Computed values

Compound & Symmetry & Functional & Mean fractional phonon linewidth ⟨Γ/ω⟩ at T = 300 K from HSE06 [%] \\
\hline
K$_2$ZrV$_2$O$_8$ & P-3 & Boltzmann equation in the hybrid HSE06 & 21.7 \\